Computed values

1. Pt₂Ni₃Pb₄ (space group No. 156): r2SCAN+SOC density of states within about 0.2 eV of the Fermi level 0.510 states/eV per atom